TiVCo₂ in P4/mmm by r2SCAN meta-GGA → shear modulus 92.0 GPa, E 237 GPa, Poisson coefficient 0.29, volumetric mass density 7.09 g/cc, inverse volume compressibility 185 GPa, universal anisotropy index A^U 0.02